DFT results

Pt5Sr3Ba [Pbcm, orthorhombic]
functional: PET-MAD, harmonic, at constant volume, on a structure that the potential relaxed and DFT didn't
MLIP harmonic C_V(298 K): 220.5 J/(mol K)

2H-NbTe2 [P63/mmc]
functional: PBEsol+DMFT
electronic specific-heat coefficient γ: 10.437 mJ/(mol K²)
expt.: NbTe2 (C2/m): Sommerfeld coefficient 3 mJ/(mol K²)